DFT results

Crystal	Space group	Method	Nearest-neighbour Zn–N distance [Å]	Nearest-neighbour Zn–I distance [Å]
INZn2	Pnma	r²SCAN	1.89	2.95